crystal, space group, theory, alloy formation enthalpy from the Pmmn parent compounds FrNa₂P and FrLi₂P [meV atom⁻¹]
orthorhombic FrNaLiP, "Pmn2₁, No. 31", DFT-r2SCAN, 47.70